Calculated properties

We ran r²SCAN on Os4Ta3Li (Im-3m) and found that its cell volume V (16 atoms) is 243.0 Å³.
When Cu2Ba (P6/mmm) is calculated with HSE06, the unit-cell volume (3 atoms) is 77.28 Å³.
When NaBiS2 (sodium bismuth sulfide) (R-3m) is calculated with PBE, the volume of the conventional unit cell (hexagonal axes, 12 atoms) is 293.0 Å³.
When GaPd2 (Pnma) is calculated with r²SCAN, the cell volume is 175.2 Å³ and the number of atoms in the cell is 12.
When fluorite cadmium fluoride (Fm-3m) is calculated with r²SCAN, the cell volume (12 atoms) is 156.2 Å³.
When CH2ClI (Pna21) is calculated with rVV10, the cell volume V (40 atoms) is 768.0 Å³.
We ran r²SCAN on La3Y4Pd2Ag3 (P4/mmm) and found that its unit cell volume (12 atoms) is 307.9 Å³.
When Al3Ga2As5 (R3m) is calculated with PET-MAD-S 1.6 (machine-learned potential), the volume of the unit cell (hexagonal axes) is 686.4 Å³ and the number of formula units Z is 3.